Computed values

1. monoclinic Hf2NiGeSi (space group C2/m): r2SCAN unit cell volume 317.4 Å³, number of formula units Z 4
2. trigonal Ca2Cd2N (space group P-3m1): PBE unit cell volume (Z = 1) 116.7 Å³, volume per atom 23.34 Å³
3. triclinic Mg8Mo16PoO55 (space group P1): HSE06 unit cell volume 1312 Å³, number of atoms in the cell 80
4. cubic Ti3Sn (space group Pm-3n): PBE unit cell volume (Z = 2) 144.3 Å³, volume per atom 18.04 Å³
5. rhombohedral (H3O)PbI3 (space group R3): PBE unit cell volume (hexagonal axes, Z = 6) 1538 Å³, volume per atom 32.04 Å³
6. monoclinic titanium tritelluride (space group P21/m): r2SCAN+D3(BJ) unit cell volume (Z = 2) 216.0 Å³
7. wurtzite lithium chloride: r2SCAN unit cell volume (4 atoms) 81.63 Å³
8. tetragonal ScZr3 (space group P4/mmm): HSE12 unit cell volume 95.66 Å³, number of atoms in the cell 4
9. hexagonal K3Ba3AsP2 (space group P-62m): r2SCAN unit cell volume (9 atoms) 302.3 Å³, volume per atom 33.59 Å³
10. B2 rhodium aluminide (space group Pm-3m): PBE unit cell volume (Z = 1) 27.16 Å³, volume per atom 13.58 Å³
11. orthorhombic In3GaP4 (space group Amm2): PBEsol unit cell volume 384.4 Å³, number of formula units Z 2
12. w-boron nitride (space group P63mc): PBEsol unit cell volume (Z = 2) 23.53 Å³